{"formula": "Hf5Ti2N8", "sg": "Immm", "xc": "r²SCAN", "cell volume V [Å³]": 347.4, "number of formula units Z": 2, "volume per atom [Å³]": 11.58}
{"formula": "Nb2Ag", "sg": "I4/mmm", "xc": "MACE-MPA-0 (machine-learned potential)", "conventional cell volume (6 atoms) [Å³]": 108.0}
{"formula": "Co₂ScB₂", "sg": "I4/mmm", "xc": "PBE", "unit cell volume [Å³]": 102.1, "number of formula units Z": 2}
{"formula": "SnHgBa", "sg": "P6₃/mmc", "xc": "SevenNet-0 (machine-learned potential)", "unit cell volume [Å³]": 209.1, "number of atoms in the cell": 6}
{"formula": "Ga₄Ca", "sg": "C2/m", "xc": "r²SCAN", "unit cell volume [Å³]": 198.4, "number of atoms in the cell": 10, "volume per atom [Å³]": 19.84}
{"formula": "C₁₃H₁₂N₄O₇", "sg": "P1̄", "xc": "r²SCAN+rVV10", "unit cell volume [Å³]": 679.7, "number of atoms in the cell": 72}
{"formula": "SrAuO2", "sg": "P4/mmm", "xc": "r²SCAN", "unit-cell volume (Z = 1) [Å³]": 60.68, "volume per atom [Å³]": 15.17}
{"formula": "NaRa2O6Br", "sg": "Fm-3m", "xc": "optB88-vdW", "unit cell volume (Z = 4) [Å³]": 591.9}
{"formula": "Zr2Ni12Si7", "sg": "P-3", "xc": "r²SCAN", "unit cell volume (21 atoms) [Å³]": 256.7}
{"formula": "Al₂PN", "sg": "P4̄m2", "xc": "PBE", "cell volume [Å³]": 60.30, "number of formula units Z": 1, "volume per atom [Å³]": 15.07}
{"formula": "Nb₂ON₂F", "sg": "Fmmm", "xc": "r²SCAN", "unit cell volume [Å³]": 653.8, "number of atoms in the cell": 48, "volume per atom [Å³]": 13.62}
{"formula": "FeNi3", "sg": "Pnma", "xc": "r²SCAN", "conventional cell volume [Å³]": 173.8, "number of formula units Z": 4}
{"formula": "Pd₆ScSi₄", "sg": "P6̄m2", "xc": "r²SCAN", "unit-cell volume [Å³]": 164.3, "number of formula units Z": 1}
{"formula": "Mn₃Zr₂Si", "sg": "P6₃/mmc", "xc": "r²SCAN", "cell volume V [Å³]": 195.0, "number of formula units Z": 2}
{"formula": "LuTaO4", "sg": "Cmc21", "xc": "SevenNet-l3i5 (machine-learned potential)", "unit-cell volume [Å³]": 321.6, "number of atoms in the cell": 24}
{"formula": "ThCaF₆", "sg": "P6̄m2", "xc": "HSE06", "conventional cell volume [Å³]": 104.6, "number of atoms in the cell": 8}
{"formula": "Cu₂Y", "sg": "Imma", "xc": "r²SCAN", "volume of the unit cell (12 atoms) [Å³]": 211.6, "volume per atom [Å³]": 17.63}
{"formula": "ZnCa₄Se₅", "sg": "R3̄m", "xc": "r²SCAN", "conventional cell volume (hexagonal axes, 30 atoms) [Å³]": 736.7, "volume per atom [Å³]": 24.56}
{"formula": "Sn₂Ni₃Pt₃", "sg": "P4̄m2", "xc": "PBEsol", "conventional cell volume (8 atoms) [Å³]": 114.9}
{"formula": "Al₃Co₄Nb₂", "sg": "P3̄m1", "xc": "HSEsol", "remark": "doubtful", "cell volume (9 atoms) [Å³]": 120.1, "volume per atom [Å³]": 13.35}
{"formula": "Zn₅NiTi₂", "sg": "I4/mmm", "xc": "MACE-MPA-0 (machine-learned potential)", "volume of the conventional unit cell (Z = 2) [Å³]": 230.1}
{"formula": "Al₂Fe₃Ge₃", "sg": "P1̄", "xc": "r²SCAN", "unit cell volume (16 atoms) [Å³]": 215.4}
{"formula": "H₅NI₂", "sg": "Imm2", "xc": "PBEsol+D3(BJ)", "cell volume (16 atoms) [Å³]": 283.0}
{"formula": "Cd₂Mg₂KAs₃", "sg": "R3̄m", "xc": "HSE06", "unit-cell volume (hexagonal axes, Z = 3) [Å³]": 622.0}
{"formula": "Ga₂Ag₂Se₃S", "sg": "C2", "xc": "r²SCANh", "cell volume V [Å³]": 381.6, "number of formula units Z": 2}
{"formula": "InScYN₃", "sg": "P3m1", "xc": "PBEsol", "cell volume [Å³]": 75.98, "number of formula units Z": 1}
{"formula": "BiSeO", "sg": "I4/mmm", "xc": "HSE06", "volume of the conventional unit cell [Å³]": 245.8, "number of atoms in the cell": 12}
{"formula": "Cs2VCl6", "sg": "I4/mmm", "xc": "r²SCAN+rVV10", "conventional cell volume [Å³]": 516.4, "number of formula units Z": 2}
{"formula": "Zn₄MgSe₃Te₂", "sg": "R3m", "xc": "HSE06", "unit cell volume (hexagonal axes, 30 atoms) [Å³]": 785.1}
{"formula": "MgMn₂B₂O₆", "sg": "R3", "xc": "r²SCAN+U", "volume of the conventional unit cell (hexagonal axes) [Å³]": 330.7, "number of atoms in the cell": 33}
{"formula": "Sr5Br8Cl2", "sg": "P4/n", "xc": "r²SCAN", "unit cell volume [Å³]": 933.0, "number of formula units Z": 2}
{"formula": "CrMo₂B₂", "sg": "P4/mbm", "xc": "PBE", "unit cell volume [Å³]": 105.9, "number of formula units Z": 2, "volume per atom [Å³]": 10.59}